InGeAlTe3 (#156) was studied in vdW-DF3-opt1, where its unit-cell volume (6 atoms) equals 164.2 Å³.
Zr2MnIr3 (#166) was studied in r²SCAN, where its unit-cell volume (hexagonal axes, 18 atoms) equals 296.8 Å³.
Within LDA, In4GaAsP4 (#44) is found to have a unit-cell volume of 486.3 Å³ and a number of atoms in the cell of 20.
Within PBEsol, zirconium nitride fluoride (ZrNF) (#131) is found to have a unit-cell volume of 68.07 Å³, a number of atoms in the cell of 6 and a volume per atom of 11.35 Å³.
KPt4Ga2 (#140) was studied in r²SCAN, where its unit-cell volume equals 517.2 Å³, its number of atoms in the cell equals 28 and its volume per atom equals 18.47 Å³.
Within MACE-MPA-0 (machine-learned potential), InIO3 (#173) is found to have a unit-cell volume of 153.9 Å³ and a number of atoms in the cell of 10.
L12 ScIn3 was studied in PET-OMAD-S (machine-learned potential), where its unit-cell volume (Z = 1) equals 87.97 Å³ and its volume per atom equals 21.99 Å³.
EuGe2-type calcium disilicide was studied in vdW-DF, where its unit-cell volume equals 67.47 Å³ and its number of atoms in the cell equals 3.
germanium diselenide (GeSe2) (#152) was studied in PBEsol, where its unit-cell volume (9 atoms) equals 234.7 Å³.
Within r²SCAN, Sr2(CO3)(SO3) (#6) is found to have a unit-cell volume (10 atoms) of 136.8 Å³ and a volume per atom of 13.68 Å³.
Within PBE, TaSi3C4 (#156) is found to have a unit-cell volume of 91.47 Å³, a number of atoms in the cell of 8 and a volume per atom of 11.43 Å³.
Within WC, wurtzite lithium fluoride (#186) is found to have a unit-cell volume of 40.26 Å³, a number of formula units Z of 2 and a volume per atom of 10.06 Å³.
Cd3ZnSeTe3 (#25) was studied in r²SCAN, where its unit-cell volume equals 254.9 Å³ and its number of formula units Z equals 1.
TaO(AsO4) (#5) was studied in r²SCAN, where its unit-cell volume (14 atoms) equals 173.7 Å³ and its volume per atom equals 12.41 Å³.
Within r²SCAN, Ta4CN (#119) is found to have a unit-cell volume (Z = 2) of 162.9 Å³.
Within PBEsol, Na3NbS4 (P-43m) is found to have a unit-cell volume of 322.5 Å³ and a number of atoms in the cell of 8.